Computed values

| formula | space group | theory | enthalpy of formation [eV/atom] |
|---|---|---|---|
| TiNb2C2 | Immm | r²SCAN+rVV10 | -0.75 |